{"formula": "4H-BaMnO3", "sg": "#194", "xc": "Boltzmann equation in r2SCAN+U", "remark": "without scattering by spins", "κL,max/κL,min at 300 K from the r²SCAN+U phonon BTE": 1.10, "lattice thermal conductivity along the least conductive direction at 300 K (BTE, r2SCAN+U) [W/(m K)]": 6.38, "average lattice thermal conductivity at 300 K from the Boltzmann transport equation with r2SCAN+U [W/(m K)]": 6.59}